C13H16O5 (space group C2) | r2SCAN+rVV10 | energy above the convex hull: 227 meV atom⁻¹ | energy of cohesion: 4.77 eV per atom | ρ_calc: 1.48 g/cc
rock-salt RbH | r2SCAN+rVV10 | energy above the convex hull: 0.0 meV atom⁻¹ | energy of cohesion: 1.86 eV per atom | ρ_calc: 2.73 g/cc; vs lab value: cohesive energy = 82.8 kcal/mol, or 1.8 eV per atom (298 K), density = 2.6 g/cm³ (rock salt, direct determination)